Simulation summary

When LaZnIn3 (I4mm, #107) is calculated with r2SCAN, the conventional cell volume (10 atoms) is 249.4 Å³.
When Na2PtS2 (Immm, #71) is calculated with r2SCAN, the conventional cell volume is 199.0 Å³ and the number of formula units Z is 2.
When TiNbGa2 (Pmmm) is calculated with rev-vdW-DF2, the conventional cell volume is 64.04 Å³ and the number of atoms in the cell is 4.
When ordered HgS0.5Te0.5 (P-4m2, #115) is calculated with Stillinger-Weber (force field), the conventional cell volume (4 atoms) is 116.3 Å³.
We ran r2SCAN on TlSbSe2 (R3m) and found that its conventional cell volume (hexagonal axes) is 350.3 Å³, its number of atoms in the cell is 12 and its volume per atom is 29.19 Å³.
We ran r2SCAN on W3TaN4 (Pm) and found that its conventional cell volume (8 atoms) is 96.20 Å³.
When Zn2GeVP4 (I-4, #82) is calculated with SevenNet-0 (machine-learned potential), the conventional cell volume is 328.1 Å³ and the number of atoms in the cell is 16.
When FeNiSb (P-62m, #189) is calculated with MS-PBEl (remark: not the ground state), the conventional cell volume is 135.5 Å³ and the number of atoms in the cell is 9.
When Ca15Sn16OsO48 (R3, #146) is calculated with B3LYP, the conventional cell volume (hexagonal axes, Z = 3) is 3259 Å³.
When ThSi2-type barium digermanide is calculated with PBE, the conventional cell volume (Z = 4) is 344.6 Å³ and the volume per atom is 28.72 Å³.
We ran PBE+D3 on yttrium chromate(V) (I4_1/amd, #141) (remark: D3 may have made this false) and found that its conventional cell volume (24 atoms) is 324.2 Å³.
When alpha-Mg3Bi2 (P-3m1) is calculated with PBE+D3(BJ), the conventional cell volume (5 atoms) is 135.6 Å³.
We ran r2SCAN on Cu7Ag (P-6m2) and found that its conventional cell volume (8 atoms) is 98.26 Å³.
We ran r2SCAN on Y2MgN (Cmcm, #63) and found that its conventional cell volume is 341.3 Å³ and its number of atoms in the cell is 16.
We ran HSE06 on Ga2AsPO6 (R3m, #160) and found that its conventional cell volume (hexagonal axes, 30 atoms) is 375.2 Å³.
We ran PBEsol on ordered Al0.25Ga0.75N (Pm-3m, #221) and found that its conventional cell volume is 73.20 Å³ and its number of atoms in the cell is 8.